DFT results

r²SCAN+rVV10 with HSE06 band edges predicts that Janus SnSeS has a Fermi-level limit for hole doping measured upward from the top of the valence band of 0.44 eV and a depth of the n-type pinning level below EC of -0.87 eV. mBEEF gives V3Ga3Al2 (Pmmm) a cell volume per atom of 14.0 Å³ per atom. r²SCAN gives MgRu2O6 (P321) (at T = 600 K) a frequency at 50% cumulative lattice thermal conductivity for 100 nm grains of 102 cm-1 and a frequency at 90% cumulative lattice thermal conductivity for 100 nm grains of 231 cm-1. r²SCAN+SOC predicts that ZnInF4 (P1) has a spin splitting of the valence band of 0.00 meV and a conduction-electron spin splitting of 0.00 meV.